First-principles data

Crystal; Space group; Functional; Splitting of the top two valence bands [eV]
orthorhombic AgLi2NaS2; Ibam, No. 72; r2SCAN; 0.28
A-type holmium sesquioxide; -; r2SCAN; 0.42
Ce4ThO10; I4/m; r2SCAN; 0.00
Cs2Li2HfTe4; C222; r2SCAN+rVV10; 0.69
triclinic C14H12O5S; P-1, No. 2; r2SCAN+rVV10; 0.15
monoclinic C10H10ClNO; P2_1, No. 4; r2SCAN+rVV10; 0.00
scheelite-type Mo2LaNaO8; I-4, No. 82; r2SCAN; 0.00
monoclinic Sr2PbO8H8; P2_1/c, No. 14; r2SCAN; 0.00